When Fe4CoNi2 (Fmm2) is calculated with PET-OMat-S (machine-learned potential), the unit cell volume (28 atoms) is 317.4 Å³.
We ran DFT-PBEsol on Ba2Rh (Fm-3m) and found that its unit cell volume (Z = 4) is 399.6 Å³.
When CuAg2AsS4 (C2) is calculated with DFT-PBEsol, the unit cell volume (Z = 2) is 325.6 Å³.
When PbFCl-type SrFCl is calculated with DFT-PBE, the unit cell volume (Z = 2) is 120.8 Å³.
When PbTaSe2 (P-6m2) is calculated with revPBE+D3, the unit cell volume is 93.60 Å³ and the number of formula units Z is 1.
When FeCo3Al4 (P4/mmm) is calculated with DFT-r2SCAN, the unit cell volume (Z = 1) is 92.48 Å³.
When NaW2S4 (P2/m) is calculated with DFT-PBEsol, the unit cell volume is 131.5 Å³ and the number of formula units Z is 1.
When Ga2AlSb3 (I-4m2) is calculated with r2SCAN+D3(BJ), the unit cell volume (Z = 2) is 342.0 Å³.
When AlB2As3 (Fmm2) is calculated with rev-vdW-DF2, the unit cell volume is 524.8 Å³ and the number of atoms in the cell is 24.
When TiO(OH)2 (titanium(IV) oxyhydroxide) (Cm) is calculated with r2SCAN+rVV10, the unit cell volume (Z = 4) is 229.2 Å³.
We ran r2SCAN+rVV10 on Pd2SnBi2 (P21/m) and found that its unit cell volume (80 atoms) is 1813 Å³.
We ran EAM (force field) on bcc elemental tantalum and found that its unit cell volume (2 atoms) is 36.07 Å³.
We ran r2SCAN+rVV10 on InZr3F13 (R-3m) and found that its unit cell volume (hexagonal axes, 102 atoms) is 1656 Å³.
We ran DFT-HSE06 on PdAs2O6 (palladium(II) metaarsenate) (P-31m) and found that its unit cell volume (9 atoms) is 94.86 Å³.
When GaAlTe2Se (Cmc21) is calculated with vdW-DF2, the unit cell volume is 613.2 Å³ and the number of formula units Z is 4.
When Cs2TlCuF6 (Fm-3m) is calculated with DFT-HSE06, the unit cell volume (Z = 4) is 770.0 Å³.
We ran DFT-PBEsol on BeZn3SeTe3 (Cm) and found that its unit cell volume (Z = 2) is 399.5 Å³.
We ran DFT-r2SCAN on Ba5Ga2As (I4/mcm) and found that its unit cell volume (Z = 4) is 1226 Å³ and its volume per atom is 38.30 Å³.
When Pt2Pd8Sn (C2/m) is calculated with r2SCAN+rVV10, the unit cell volume (22 atoms) is 332.5 Å³.
When AuSb4 (Ccce) is calculated with PET-OMAD-S (machine-learned potential), the unit cell volume is 519.1 Å³ and the number of atoms in the cell is 20.
We ran r2SCAN+rVV10 on Cs3NaCl2 (P-3m1) and found that its unit cell volume (6 atoms) is 311.2 Å³ and its volume per atom is 51.87 Å³.
We ran DFT-PBE on PbH2 (lead(II) hydride) (Pnma) and found that its unit cell volume is 216.9 Å³, its number of formula units Z is 4 and its volume per atom is 18.07 Å³.
When CoGe2 (cobalt digermanide) (Cmce) is calculated with DFT-PBEsol, the unit cell volume (24 atoms) is 336.1 Å³.
We ran DFT (LDA) on SnTe (R3m) and found that its unit cell volume (hexagonal axes) is 182.4 Å³ and its number of atoms in the cell is 6.
When VPt3 (P63/mmc) is calculated with DFT-r2SCAN, the unit cell volume is 118.0 Å³ and the number of formula units Z is 2.
We ran r2SCAN+D3(BJ) on Si2S3Se (P1) and found that its unit cell volume is 152.0 Å³ and its number of formula units Z is 1.
We ran GFN1-xTB (tight binding) on InGa2AlAs4 (P3m1) and found that its unit cell volume is 189.9 Å³ and its number of atoms in the cell is 8.
When CuAu-ordered Ga0.5Al0.5As is calculated with PET-OMAD-S (machine-learned potential), the unit cell volume is 91.35 Å³ and the number of atoms in the cell is 4.
When fluorite-type PtSn2 is calculated with DFT-PBEsol, the unit cell volume is 269.9 Å³ and the number of atoms in the cell is 12.
We ran DFT-r2SCAN on Li2Al3Si (P-4m2) and found that its unit cell volume is 111.4 Å³ and its number of atoms in the cell is 6.
We ran DFT-PBE on BaSiF6 (barium silicofluoride) (P2/m) and found that its unit cell volume (Z = 1) is 115.5 Å³.
We ran DFT-r2SCAN on CaFeRuSiP (Imm2) and found that its unit cell volume (10 atoms) is 155.2 Å³ and its volume per atom is 15.52 Å³.